Calculated properties

When rhombohedral LaCuO3 is calculated with PBEsol+DMFT, the electronic heat capacity coefficient γ is 3.595 mJ/(mol K²).

We ran PBEsol+DMFT on Ta2NiAl3 [No. 194] and found that its electronic heat capacity coefficient γ is 4.422 mJ/(mol K²).

We ran PBEsol+DMFT on Zr2MoIn [P4/mmm] and found that its electronic heat capacity coefficient γ is 6.140 mJ/(mol K²).

We ran PBEsol+DMFT on Co4PtNi8 [No. 12] and found that its electronic heat capacity coefficient γ is 300.2 mJ/(mol K²).

When B2 TiRu (+4.5% shear, axes [001] and [110]) is calculated with PBEsol+DMFT, the electronic heat capacity coefficient γ is 1.296 mJ/(mol K²).

When Zr2Cr3Ir [No. 166] (using the Zr2V3Ir cell parameters) is calculated with PBEsol+DMFT, the electronic heat capacity coefficient γ is 28.866 mJ/(mol K²).

We ran PBEsol+DMFT on FePdAs [No. 129] and found that its electronic heat capacity coefficient γ is 76.71 mJ/(mol K²).

We ran PBEsol+DMFT on MoWAl4 [Cmmm] and found that its electronic heat capacity coefficient γ is 13.848 mJ/(mol K²).

We ran PBEsol+DMFT on Pd3WS3Se2 [No. 8] and found that its electronic heat capacity coefficient γ is 9.441 mJ/(mol K²).

We ran PBEsol+DMFT on Zr2VReGe2 [No. 115] and found that its electronic heat capacity coefficient γ is 11.838 mJ/(mol K²).

When the Co4PtNi (11-20) surface [No. 191] (6.0 Å thick) is calculated with PBEsol+DMFT, the electronic heat capacity coefficient γ is 248.64 mJ/(mol K²).

We ran PBEsol+DMFT on Ta5Mo2 [No. 139] and found that its electronic heat capacity coefficient γ is 16.856 mJ/(mol K²).

When BaRuP [No. 129] is calculated with PBEsol+DMFT, the electronic heat capacity coefficient γ is 4.884 mJ/(mol K²).

We ran PBEsol+DMFT on a (010)-oriented slab of IrNiO4 (film thickness ca. 12 Å, Miller indices {110} in the underlying tetragonal lattice, N substitution at the outermost O positions) and found that its electronic heat capacity coefficient γ is 28.710 mJ/(mol K²).

When TiVPtS6 [No. 8] (-3% equibiaxial strain in (010), other strain components zero) is calculated with PBEsol+DMFT, the electronic heat capacity coefficient γ is 33.210 mJ/(mol K²).

When NbPt3 [P63/mmc] is calculated with PBEsol+DMFT, the electronic heat capacity coefficient γ is 6.012 mJ/(mol K²).